r2SCAN meta-GGA predicts that orthorhombic Sc3B5O12 [Pmna] has an electrons per atom (filled shells, Sc 3d) of 1.1, a band centre from the valence band top (filled shells, Sc 3d) of -2.97 eV, an electrons per atom (filled shells, B 2p) of 1.0, a band centre from the valence band top (filled shells, B 2p) of -5.63 eV, an electrons per atom (filled shells, O 2p) of 4.9 and a band centre from the valence band top (filled shells, O 2p) of -3.27 eV. r²SCAN+U gives monoclinic V3ZrBa4O12 [C2] an electrons per atom (filled shells, Ba 5p) of 5.9, a band centre from the valence band top (filled shells, Ba 5p) of -12.07 eV, an electrons per atom (filled shells, Zr 4d) of 1.8, a band centre from the valence band top (filled shells, Zr 4d) of -4.61 eV, an electrons per atom (filled shells, V 3d) of 2.9 and a band centre from the valence band top (filled shells, V 3d) of -3.76 eV. r2SCAN meta-GGA predicts that Ti12GaAl3 [Pmmm] has an electrons per atom (filled shells, Ti 3d) of 2.9, a band centre from the Fermi level (filled shells, Ti 3d) of -1.25 eV, an electrons per atom (filled shells, Ga 4s) of 1.2, a band centre from the Fermi level (filled shells, Ga 4s) of -6.97 eV, an electrons per atom (filled shells, Ga 4p) of 2.9 and a band centre from the Fermi level (filled shells, Ga 4p) of -2.44 eV. r²SCAN+U gives NaWO3 [Pm-3m] an electrons per atom (filled shells, W 5d) of 3.4, a band centre from the Fermi level (filled shells, W 5d) of -6.09 eV, an electrons per atom (filled shells, O 2p) of 5.0 and a band centre from the Fermi level (filled shells, O 2p) of -5.86 eV. r2SCAN meta-GGA predicts that tetragonal Al9Ni2Sr [I41/amd] has an electrons per atom (filled shells, Ni 3d) of 8.9, a band centre from the Fermi level (filled shells, Ni 3d) of -2.69 eV, an electrons per atom (filled shells, Al 3p) of 2.3 and a band centre from the Fermi level (filled shells, Al 3p) of -4.22 eV. r2SCAN meta-GGA predicts that rhombohedral Ba7ZrB6O18 [R-3] has an electrons per atom (filled shells, O 2p) of 5.1 and a band centre from the valence band top (filled shells, O 2p) of -2.34 eV. r2SCAN meta-GGA predicts that HfNi15Sb4 [P4/mmm] has an electrons per atom (filled shells, Hf 5d) of 3.2, a band centre from the Fermi level (filled shells, Hf 5d) of -3.38 eV, an electrons per atom (filled shells, Ni 3d) of 8.9, a band centre from the Fermi level (filled shells, Ni 3d) of -2.09 eV, an electrons per atom (filled shells, Sb 5s) of 1.6 and a band centre from the Fermi level (filled shells, Sb 5s) of -11.12 eV. r2SCAN meta-GGA predicts that RbRhF4 [I4/mcm] has an electrons per atom (filled shells, Rb 4p) of 6.0, a band centre from the valence band top (filled shells, Rb 4p) of -9.43 eV, an electrons per atom (filled shells, Rh 4d) of 7.0, a band centre from the valence band top (filled shells, Rh 4d) of -2.16 eV, an electrons per atom (filled shells, F 2p) of 5.6 and a band centre from the valence band top (filled shells, F 2p) of -4.43 eV. r2SCAN meta-GGA gives hexagonal PdMo4Zr9 [P63/mmc] an electrons per atom (filled shells, Zr 4d) of 3.0, a band centre from the Fermi level (filled shells, Zr 4d) of -1.53 eV, an electrons per atom (filled shells, Mo 4d) of 5.3, a band centre from the Fermi level (filled shells, Mo 4d) of -2.03 eV, an electrons per atom (filled shells, Pd 4d) of 9.1 and a band centre from the Fermi level (filled shells, Pd 4d) of -4.36 eV. r2SCAN meta-GGA gives monoclinic IrMn3Zr4 [P2/m] an electrons per atom (filled shells, Zr 4d) of 3.2, a band centre from the Fermi level (filled shells, Zr 4d) of -2.08 eV, an electrons per atom (filled shells, Mn 3d) of 5.6, a band centre from the Fermi level (filled shells, Mn 3d) of -2.56 eV, an electrons per atom (filled shells, Ir 5d) of 8.0 and a band centre from the Fermi level (filled shells, Ir 5d) of -3.51 eV. r²SCAN+rVV10 predicts that PtSeO3 [C2/m] has an electrons per atom (filled shells, Pt 5d) of 8.3, a band centre from the valence band top (filled shells, Pt 5d) of -2.14 eV, an electrons per atom (filled shells, Se 4p) of 2.1, a band centre from the valence band top (filled shells, Se 4p) of -6.62 eV, an electrons per atom (filled shells, O 2p) of 4.7 and a band centre from the valence band top (filled shells, O 2p) of -5.23 eV. r2SCAN meta-GGA predicts that TiPtCu2Zn [P21/m] has an electrons per atom (filled shells, Zn 3d) of 9.9 and a band centre from the Fermi level (filled shells, Zn 3d) of -7.88 eV. r2SCAN meta-GGA gives hexagonal InHo2 [P63/mmc] an electrons per atom (filled shells, Ho 5d) of 2.0, a band centre from the Fermi level (filled shells, Ho 5d) of -1.54 eV, an electrons per atom (filled shells, In 5s) of 1.1, a band centre from the Fermi level (filled shells, In 5s) of -5.82 eV, an electrons per atom (filled shells, In 5p) of 2.5 and a band centre from the Fermi level (filled shells, In 5p) of -1.80 eV. r²SCAN+U predicts that rhombohedral MoV2TaO6 [R3] has an electrons per atom (filled shells, Ta 5d) of 2.4, a band centre from the valence band top (filled shells, Ta 5d) of -6.47 eV, an electrons per atom (filled shells, V 3d) of 3.4, a band centre from the valence band top (filled shells, V 3d) of -1.42 eV, an electrons per atom (filled shells, Mo 4d) of 4.1 and a band centre from the valence band top (filled shells, Mo 4d) of -3.93 eV. r²SCAN+U+rVV10 gives Rb2LiCrBr6 [P-3m1] an electrons per atom (filled shells, Rb 4p) of 6.0, a band centre from the valence band top (filled shells, Rb 4p) of -9.49 eV, an electrons per atom (filled shells, Cr 3d) of 4.6, a band centre from the valence band top (filled shells, Cr 3d) of -2.16 eV, an electrons per atom (filled shells, Br 4p) of 5.6 and a band centre from the valence band top (filled shells, Br 4p) of -1.60 eV. r2SCAN meta-GGA gives tetragonal Pd3NiCa2Sb4 [P-4m2] an electrons per atom (filled shells, Sb 5p) of 3.7 and a band centre from the Fermi level (filled shells, Sb 5p) of -3.51 eV.